Ru2ZnB2 (space group Cmmm, No. 65) was studied in r2SCAN meta-GGA, where its theoretical density equals 9.16 g/cc, its energy above the convex hull of competing phases equals 93 meV atom⁻¹, its energy of cohesion equals 5.51 eV atom⁻¹ and its density of states at the Fermi level equals 0.36 per eV per atom.